Simulation summary

Cu2Sb2Se5 (C2/m) | r²SCAN+rVV10 | bulk modulus 34 GPa